ordered ZrPtTeS0.5Se2.5 [Pm, #6]
functional: HSE06 hybrid DFT
remark: doubtful: it includes the strain energy of another functional's geometry
mixing enthalpy with respect to Pm Zr2Pt2S3Se5 and Pm Zr2Pt2Te3Se5: 30.82 meV per atom